Q: What does r2SCAN+U give for CeMnCl6 (P4_2nm, tetragonal)?
A: The cell volume V is 445.3 Å³, the number of formula units Z is 2 and the volume per atom is 27.83 Å³.

Task: estimate the PBE result for Ti2SiGe3 (C2, monoclinic).
Answer: volume of the conventional unit cell 189.7 Å³ and number of formula units Z 2